Task: estimate the RPBE result for calcite-type vanadium borate.
Answer: spin moment of vanadium 1.62 μ_B

Task: estimate the revTPSS result for Magnéli phase V5O9 (P-1).
Answer: spin moment of vanadium 1.22 μ_B